We ran r²SCAN+D3(BJ) on trigonal NbWSSe3 in P3m1, No. 156 and found that its conventional cell volume (Z = 1) is 123.6 Å³ and its volume per atom is 20.59 Å³. When CaZrO in P4/nmm is calculated with r2SCAN meta-GGA, the volume of the unit cell (Z = 2) is 104.9 Å³. We ran DFT (PBE) on orthorhombic Ba2CaHf3O9 in Amm2, No. 38 and found that its cell volume V is 435.9 Å³ and its number of formula units Z is 2. We ran DFT (PBEsol) on orthorhombic RhCu6Ag2 in Imm2, No. 44 and found that its conventional cell volume (Z = 2) is 230.6 Å³. When Ti5Al11 in I-4m2 is calculated with r2SCAN meta-GGA, the unit cell volume is 500.8 Å³, the number of formula units Z is 2 and the volume per atom is 15.65 Å³. When tetragonal Fe2Pt3Mn3 in P4mm, No. 99 is calculated with DFT (PBEsol) (remark: doubtful), the cell volume is 100.7 Å³ and the number of formula units Z is 1. When MnBi2Se2Te2 in R-3m is calculated with PBE+D3(BJ), the cell volume (hexagonal axes) is 586.1 Å³, the number of atoms in the cell is 21 and the volume per atom is 27.91 Å³. When tetragonal Fe4Pt in I4/mmm, No. 139 is calculated with MACE-MPA-0 (machine-learned potential), the cell volume is 128.1 Å³ and the number of formula units Z is 2.